Simulation summary

According to PBEsol with the coupling to phonons, technetium nitride (Tc7N) (R-3) has a Sommerfeld constant γ of 28.84 mJ/(mol K²).
At the r²SCAN level, the Rh-Pd-Bi compound RhPd2Bi4 (C2/m) shows an optical dielectric constant (real part, 633 nm) of -12 and an imaginary part of the dielectric function at 633 nm of 20.
According to r2SCAN+rVV10 shifted to the HSE06 gap, C34H42Si4 (P-1) has a calculated onset energy in excess of the band gap Eg of 0.10 eV, a direct absorption onset at α = 10 μm⁻¹ of 2.31 eV, a coefficient of direct absorption for 589 nm light of 5.8 per μm and a photovoltaic efficiency limit of a 0.5 μm film from direct optical transitions of 18.9 %.
At the PET-OMat-S (machine-learned potential) level, chromium vanadium niobium nitride (CrV2NbN4) (I-4m2) shows a lowest optical-branch frequency at the BZ center (negative for an imaginary mode) of -152.5 cm^-1.
At the r²SCAN level, the Ca-Mg-Ag compound CaMgAg4 (C2/m) shows a resistivity × MFP, worst axis of 15.2 ×10⁻¹⁶ Ω m².
According to r²SCAN, rubidium potassium cadmium hydride (Rb2KCdH5) (I4/mcm) has an E_hull of 14 meV/atom, an E_coh of 1.91 eV per atom and a volumetric mass density of 2.91 g/cm³.
According to r²SCAN, calcium copper antimonide (CaCuSb2) (P4/nmm) has a density of states within about 0.2 eV of the Fermi energy of 0.430 states/eV per atom.
At the r²SCAN level, the Ca-La-Rh compound Ca2La2Rh (P4/mmm) shows a density of states within about 0.2 eV of the Fermi energy of 0.887 states/eV per atom, a direction-averaged Drude plasma frequency of 2.848 eV, a Drude ħω_p (ab-plane component) of 2.917 eV, a c-axis Drude plasma frequency of 2.705 eV, a direction-averaged ρλ of 23.38 10⁻¹⁶ Ω m² and a ρλ perpendicular to the c-axis of 22.73 10⁻¹⁶ Ω m².
According to r2SCAN shifted to the HSE06 gap, scheelite-type potassium perruthenate has a refractive index for 589 nm light polarised normal to the c axis of 2.02 and a nc(589 nm) of 2.32.
According to r2SCAN's bands fitted to HSE06's (with spin-orbit coupling), zirconium tin telluride (ZrSnTe3) (Fddd) (temperature: 600, bands: hse06, carriers: holes, doping: 19) has a band-gap energy of the bands employed, from HSE06 with spin-orbit coupling (SOC) of 0.93 eV.
According to r2SCAN+rVV10, C8H16LiNO (P-1) has an E_hull of 214 meV/atom, an E_coh of 4.18 eV per atom and a volumetric mass density of 1.09 g/cm³.
According to r²SCAN, the Ba-Au-Zn compound Ba5Au5Zn2 (C2/m) (remark: metallic, and in good metals electrons carry most of the heat) has a B/G of 2.84, a longitudinal wave speed cL of 2.41 km/s, a transverse sound velocity of 1.18 km/s, a vm of 1.33 km/s, a Debye temperature of 126 K and a minimum lattice contribution to the thermal conductivity of 0.27 W/(m K).